V₃OF₁₁ (P1̄) by r2SCAN+U+rVV10 -> theoretical direct band gap 1.84 eV
VWMoCr (F4̄3m) by DFT (r2SCAN) -> V 3d contribution to N(EF) in states per eV per V atom 0.43, W 5d contribution to N(EF) in states per eV per W atom 0.28, Mo 4d contribution to N(EF) in states per eV per Mo atom 0.51, Cr 3d contribution to N(EF) in states per eV per Cr atom 0.88